{"compound": "trigonal CGa2Ti6(0001) surface", "space_group": "P-3m1", "method": "DFT (r2SCAN)", "surface energy [J/m2]": 1.91}
{"compound": "tetragonal Al3CaZn(112) surface", "space_group": "I4mm", "method": "DFT (r2SCAN)", "surface energy [J/m2]": 1.00}
{"compound": "cubic Os3Si7(211) surface", "space_group": "Im-3m", "method": "DFT (r2SCAN)", "surface energy [J/m2]": 1.59}
{"compound": "orthorhombic Al5Co6Fe(021) surface", "space_group": "Cmmm", "system": "terminated by a half-occupied layer of Al, with Co, Al, Co, Al, Co and Fe beneath", "method": "DFT (r2SCAN)", "surface energy [J/m2]": 2.69}
{"compound": "tetragonal MoNi2Zn(110) surface", "space_group": "P4/mmm", "system": "7.4 Å film", "method": "r2SCAN+rVV10", "surface energy [J/m2]": 2.69}
{"compound": "monoclinic Ir2MgTb2(001) surface", "space_group": "C2/c", "method": "DFT (r2SCAN)", "surface energy [J/m2]": 1.43}
{"compound": "rhombohedral As2C3Zr5(01-12) surface", "space_group": "R-3m", "method": "DFT (PBEsol)", "surface energy [J/m2]": 1.64}
{"compound": "C3H10N2TeZn", "space_group": "Pbcm", "system": "(001) surface, ending in H over H and N", "method": "r2SCAN+rVV10", "surface energy [J/m2]": 0.16}
{"compound": "orthorhombic AgCuF3(001) surface", "space_group": "Pnma", "system": "8.3 Å film", "method": "DFT (r2SCAN)", "remark": "doubtful", "surface energy [J/m2]": 0.35}
{"compound": "Y6NiBr10", "space_group": "P-1", "system": "(010) surface, 8.1 Å film", "method": "MS-B86bl", "remark": "doubtful: it includes the strain energy of another functional's geometry", "surface energy [J/m2]": 0.03}
{"compound": "cubic GeIrTi(210) surface", "space_group": "F-43m", "method": "DFT (r2SCAN)", "surface energy [J/m2]": 1.64}
{"compound": "orthorhombic CrMgO4(111) surface", "space_group": "Cmcm", "system": "no spin", "method": "DFT (r2SCAN)", "surface energy [J/m2]": 0.68}
{"compound": "orthorhombic CsCuLa2Se4(100) surface", "space_group": "Cmcm", "system": "CsCuLa2Se4-terminated, with CsCuLa2Se4 beneath", "method": "r2SCAN+rVV10", "surface energy [J/m2]": 0.75}
{"compound": "tetragonal O2Si(110) surface", "space_group": "P-4", "measured": "O2Si (phase not stated): mean surface energy 0.307 J/m² (silica)", "method": "DFT (PBEsol)", "surface energy [J/m2]": 0.99}
{"compound": "monoclinic C2NZr8(31-1) surface", "space_group": "C2/m", "method": "r2SCAN+rVV10", "surface energy [J/m2]": 2.17}
{"compound": "Nd2HgO4", "space_group": "C2/m", "system": "(100) surface, ending in O over O and NdHg", "method": "DFT (r2SCAN)", "surface energy [J/m2]": 0.65}
{"compound": "CaZn2Sb2", "space_group": "P-3m1", "system": "(0001) surface", "method": "DFT (r2SCAN)", "surface energy [J/m2]": 0.33}
{"compound": "tetragonal OsRu2V5(001) surface", "space_group": "I4/mmm", "method": "r2SCAN+rVV10", "surface energy [J/m2]": 3.32}
{"compound": "hexagonal Mg3Pd2RhY3(10-10) surface", "space_group": "P-62m", "system": "19.0 Å film", "method": "r2SCAN+D3(BJ)-ATM", "surface energy [J/m2]": 1.33}
{"compound": "La3Cu4Sn4", "space_group": "Immm", "system": "(011) surface", "method": "DFT (r2SCAN)", "surface energy [J/m2]": 0.89}
{"compound": "orthorhombic Au2Se4SiSr(001) surface", "space_group": "I222", "system": "terminated by 2 Se, with SrAu2Si beneath", "method": "r2SCAN+rVV10", "surface energy [J/m2]": 0.21}
{"compound": "tetragonal Ge3Sn(211) surface", "space_group": "P-4m2", "method": "DFT (r2SCAN)", "surface energy [J/m2]": 0.92}
{"compound": "AgAl6", "space_group": "R-3m", "system": "(11-20) surface, 7.2 Å film", "method": "EAM (force field)", "surface energy [J/m2]": 1.06}
{"compound": "hexagonal BiIn(21-30) surface", "space_group": "P-6m2", "method": "DFT (PBEsol)", "surface energy [J/m2]": 0.31}
{"compound": "ZnMoO4", "space_group": "P-1", "system": "(001) surface", "method": "DFT (r2SCAN)", "surface energy [J/m2]": 0.37}
{"compound": "cubic Cr2CuSe4(100) surface", "space_group": "Fd-3m", "method": "DFT (r2SCAN)", "surface energy [J/m2]": 0.66}
{"compound": "TbCo2Si2", "space_group": "I4/mmm", "system": "(101) surface, ending in Si over Co", "method": "DFT (r2SCAN)", "surface energy [J/m2]": 2.30}
{"compound": "monoclinic InNbO4(010) surface", "space_group": "P2/c", "system": "11.6 Å film", "method": "MACE-MPA-0 (machine-learned potential)", "surface energy [J/m2]": 0.74}
{"compound": "monoclinic As3Ge2Hg2P(111) surface", "space_group": "C2", "method": "r2SCAN+rVV10", "surface energy [J/m2]": 0.73}
{"compound": "tetragonal Co4RuSi5(101) surface", "space_group": "P4/mmm", "system": "11.1 Å film", "method": "DFT (PBEsol)", "surface energy [J/m2]": 2.15}
{"compound": "orthorhombic OZr3(130) surface", "space_group": "Cmc21", "method": "DFT (PBEsol)", "surface energy [J/m2]": 1.88}
{"compound": "orthorhombic Al2Ca3Zn9(001) surface", "space_group": "Immm", "system": "Ca-terminated, with 2 Zn beneath", "method": "DFT (r2SCAN)", "surface energy [J/m2]": 0.98}